DFT results

compound & space group & functional & mean atoms-in-molecules (AIM) charge on Zr [e] & mean atoms-in-molecules (AIM) charge on Ti [e] & mean atoms-in-molecules (AIM) charge on Pd [e] & mean atoms-in-molecules (AIM) charge on N [e] \\
\hline
PdTiZr2N & P4/mmm, #123 & r2SCAN & 1.52 & 1.20 & -2.16 & -2.07 \\